Simulation summary

Mg2PbN (space group R-3m), (10-14) surface by DFT-r2SCAN → surface energy σ 0.68 J/m^2
Ce2K2MnSe6 (space group C2/m) by r2SCAN+rVV10 → avg. spin mag. moment per Mn (own + induced) 5 μ_B
amorphous B53P26Si21 oxide by r2SCAN+rVV10 (remark: a learned potential made the glass) → harmonic heat capacity at 500 K 1.07 J/g·K, harmonic heat capacity at 600 K 1.15 J/g·K
Ga3NbTi5 (space group P63/mcm) by DFT-r2SCAN → mean atoms-in-molecules (AIM) basin volume for Ti 12.5 Å³, mean atoms-in-molecules (AIM) basin volume for Nb 17.9 Å³, mean atoms-in-molecules (AIM) basin volume for Ga 21.6 Å³